Formula; Symmetry; Theory; Remark; Result
RbLiO6 (rubidium lithium oxide); C2/m; MACE-MPA-0 (machine-learned potential); doubtful: it relaxed to a cell whose proportions differ from the given one's by over 8%; "unit cell volume 256.0 Å³; number of formula units Z 2"
LaPdZn2Ga; Imm2; r2SCAN; -; "unit cell volume 194.9 Å³; number of formula units Z 2"
intermetallic Nb2In; Cmcm; PBEsol; -; unit cell volume (12 atoms) 222.8 Å³
intermetallic Sr3Au2Pb4; C2/m; optB88-vdW; doubtful: this method may have relaxed the cell to another structure than the given one; "cell volume (18 atoms) 570.8 Å³; volume per atom 31.71 Å³"
alpha-LiIO3; -; PBEsol; -; "unit cell volume 128.0 Å³; number of atoms in the cell 10"
NbSe2Cl2; C2/m; rVV10; -; unit cell volume (Z = 4) 477.1 Å³
rock-salt InP; Fm-3m; LDA; -; unit cell volume (Z = 4) 158.5 Å³
CuMnO2; C2/m; PBEsol; -; unit cell volume (Z = 2) 89.12 Å³